{"formula": "Sr2MnO3Cl", "sg": "P4/nmm", "xc": "r2SCAN", "energy above the hull (EAH) [meV atom⁻¹]": 8, "cohesion energy [eV per atom]": 5.12, "density of states at the Fermi level [per eV per atom]": 0.14, "bare electronic specific heat coefficient γ [mJ/(mol K²)]": 2.38, "crystallographic density Dx [g/cc]": 4.74}
{"formula": "Cu2GeS3", "sg": "Imm2", "xc": "r²SCAN, harmonic", "E_ZPE (r2SCAN) [meV atom⁻¹]": 38.3, "r2SCAN vibrational entropy at 298 K [J/(mol K)]": 183.6, "measured": "Cu2GeS3 (Cc): standard entropy = 189 J/(mol K) (298 K, EMF)"}
{"formula": "SrSc2F8", "sg": "I-42m", "case": "temperature: 300", "xc": "PET-MAD, anharmonic (SCPH), at 300 K, on a structure that the potential relaxed and DFT didn't", "volume at 300 K from SCPH with a machine-learned potential [Å3/atom]": 14.34, "SCPH vibrational entropy S_vib at 300 K (MLIP) [J/(mol K)]": 279}
{"formula": "CaEu2OsO6", "sg": "P2_1/c", "xc": "r2SCAN", "energy above the hull (EAH) [meV atom⁻¹]": 0.0, "cohesion energy [eV per atom]": 5.80, "density of states at the Fermi level [per eV per atom]": 0.99, "bare electronic specific heat coefficient γ [mJ/(mol K²)]": 23.3, "crystallographic density Dx [g/cc]": 7.86, "ΔHf (incl. SOC) [eV per atom]": -2.651}
{"formula": "Nd3RuO7", "sg": "Amm2", "xc": "r2SCAN", "heat capacity at constant volume (50 K) [J/(mol K)]": 43, "heat capacity at constant volume (100 K) [J/(mol K)]": 98, "heat capacity at constant volume (200 K) [J/(mol K)]": 180, "heat capacity at constant volume (298 K) [J/(mol K)]": 220, "heat capacity at constant volume (600 K) [J/(mol K)]": 258, "heat capacity at constant volume (1000 K) [J/(mol K)]": 268}
{"formula": "LaCe2Rh2Pd2Si4", "sg": "Immm", "xc": "r2SCAN", "energy above the hull (EAH) [meV atom⁻¹]": 2, "cohesion energy [eV per atom]": 5.57, "density of states at the Fermi level [per eV per atom]": 0.66, "bare electronic specific heat coefficient γ [mJ/(mol K²)]": 17.2, "crystallographic density Dx [g/cc]": 7.35}
{"formula": "CuSb6O8(SO4)2", "sg": "P-1", "xc": "r²SCAN+rVV10", "heat capacity at constant volume (50 K) [J/(mol K)]": 115, "heat capacity at constant volume (100 K) [J/(mol K)]": 233, "heat capacity at constant volume (200 K) [J/(mol K)]": 372, "heat capacity at constant volume (298 K) [J/(mol K)]": 458, "heat capacity at constant volume (600 K) [J/(mol K)]": 562, "heat capacity at constant volume (1000 K) [J/(mol K)]": 600}
{"formula": "TiGeO4", "sg": "Cmmm", "xc": "a learned potential, quasi-harmonic to first order, at constant pressure, on a structure that the potential relaxed and DFT didn't", "constant-pressure heat capacity at 300 K from a machine-learning potential [J/(mol K)]": 106.2}
{"formula": "Ni6CuSb", "sg": "P-6m2", "xc": "r2SCAN", "energy above the hull (EAH) [meV atom⁻¹]": 64, "cohesion energy [eV per atom]": 4.29, "density of states at the Fermi level [per eV per atom]": 0.80, "bare electronic specific heat coefficient γ [mJ/(mol K²)]": 15.04, "crystallographic density Dx [g/cc]": 9.55, "ΔHf (incl. SOC) [eV per atom]": 0.002}
{"formula": "CaEuFeNbO6", "sg": "F-43m", "xc": "r²SCAN+U", "energy above the hull (EAH) [meV atom⁻¹]": 89, "density of states at the Fermi level [per eV per atom]": 0.14, "bare electronic specific heat coefficient γ [mJ/(mol K²)]": 3.3, "crystallographic density Dx [g/cc]": 5.88}
{"formula": "MgCu4Te2Se3", "sg": "P1", "xc": "PBEsol+DMFT", "Sommerfeld coefficient γ [mJ/(mol K²)]": 14.22}
{"formula": "bcc Mo", "xc": "r²SCAN with the coupling to phonons", "Sommerfeld constant from r2SCAN with any spin-orbit coupling correction included [mJ/(mol K²)]": 1.82, "measured": "Sommerfeld coefficient = 1.83 mJ/(mol K²) (natural isotopic composition)"}
{"formula": "Sc5InGa2", "sg": "I4/mcm", "xc": "r2SCAN", "energy above the hull (EAH) [meV atom⁻¹]": 12, "cohesion energy [eV per atom]": 4.10, "density of states at the Fermi level [per eV per atom]": 0.56, "bare electronic specific heat coefficient γ [mJ/(mol K²)]": 10.64, "crystallographic density Dx [g/cc]": 4.54}
{"formula": "Ta4CrW3N4", "sg": "I4mm", "xc": "PBEsol+DMFT", "Sommerfeld coefficient γ [mJ/(mol K²)]": 9.40}
{"formula": "CaGa5", "sg": "I4/mmm", "xc": "r2SCAN", "energy above the hull (EAH) [meV atom⁻¹]": 9, "cohesion energy [eV per atom]": 3.06, "density of states at the Fermi level [per eV per atom]": 0.25, "bare electronic specific heat coefficient γ [mJ/(mol K²)]": 3.54, "crystallographic density Dx [g/cc]": 5.40}
{"formula": "Pt2TiO6", "sg": "P-31m", "xc": "r²SCAN+rVV10, quasi-harmonic to first order, at constant pressure, with the electrons' part, if any", "heat capacity at constant pressure at 300 K (r2SCAN) [J/(mol K)]": 163.8}